With r2SCAN, we obtain for Ga2 O7 Si2 (space group P2<sub>1</sub>/c, No. 14) (remark: the crystal is unstable) an energy given off in reacting with ice of 0.57 eV per molecule.